Cu2 Ge1 La1 Si1 in I4mm by DFT-LDA -> formation energy from the elements -0.59 eV per atom
Au2 Fe1 Rh1 in P4mm by r2SCAN with spin–orbit coupling -> anisotropy constant K -1.02 MJ/m³, magnetocrystalline energy -0.40 meV per magnetic atom, magnetization due to electron spin 0.77 T
Cd2 S1 Se1 in I-42d, V_{Cd}[0] defect, Cd-rich by r2SCAN+rVV10 -> total moment difference (final − initial) 0.0 μB
P4/mmm MnIr(110) on R-3c Al2O3(11-23) by r2SCAN+rVV10 (remark: this method failed a lab check: work of separation) -> ideal work of separation 2.38 J/m2
O6 Pb2 Sb1 Y1 in C2/c by r2SCAN meta-GGA -> effective mass mn* for electrons 2° away from [10−1] 0.29 mₑ, electron effective mass along [010] 0.60 mₑ, effective mass mn* for electrons 2° away from [101] 0.65 mₑ
B2 Ga3 P3 Sb2 in R3m, +1% biaxial strain in the (0001) plane by rSCAN -> D(E) averaged from about 0.2 eV below to about 0.2 eV above EF 0.095 states/eV per atom
Y3CBi in Cmcm by r2SCAN meta-GGA -> r.m.s. Fermi speed 2.52 ×10⁵ m/s
Bi2 Sn1 Zn1 in Pmmn, -2% uniaxial strain along [001] by HSE06 hybrid DFT -> calculated electronic band gap 0.00 eV
Hf4N4AtBr3 in Fmm2 by HSE06+D3(BJ) -> calculated electronic band gap 3.09 eV
F2 Nb1 Rb5 S4 in Amm2 by r2SCAN+rVV10 -> electric field gradient Vzz at Nb 1.97 ×10²¹ V/m², EFG asymmetry parameter η at the Nb site 0.78, magnitude of the Nb quadrupole coupling constant 15.3 MHz, highest pure quadrupole resonance frequency of niobium 2.42 MHz, electric field gradient Vzz at F -0.38 ×10²¹ V/m², EFG asymmetry parameter η at the F site 0.80
In3GaF6 in Fm-3m by r2SCAN meta-GGA -> CBM effective mass 0.55 mₑ
Ga3 N1 O3 in P1 by HSE06 hybrid DFT -> calculated minimum vertical gap between the valence and conduction bands 2.59 eV, calculated energy gap including spin-orbit interaction 2.59 eV
Ga6 Hf1 Sc1 in P4/mmm by r2SCAN meta-GGA -> bandwidth of hyperbolic dispersion 0.00 eV, absorptive part ε2 of the interband dielectric function averaged from 800 to 2500 nm 39
Ag1 Te2 Zn1 in I-42d, at 300 K by r2SCAN+rVV10 -> percentage ratio of third-order to harmonic forces under classical thermal sampling 28, four-phonon percentage of the total scattering rate of heat-carrying phonons 27, percentage of κ_lat carried by phonon coherences 5
MgNiIn in Fddd by r2SCAN meta-GGA -> magnitude of the Ni quadrupole coupling constant 12.6 MHz, highest pure quadrupole resonance frequency of nickel 6.32 MHz, electric field gradient Vzz at In -15.4 ×10²¹ V/m², EFG asymmetry parameter η at the In site 0.55, magnitude of the In quadrupole coupling constant 287 MHz, highest pure quadrupole resonance frequency of indium 46.6 MHz
A15 Mo3Si by r2SCAN meta-GGA -> shear modulus μ 141 GPa, Young modulus 360 GPa; vs experimental value: Young's modulus 295 GPa (A15)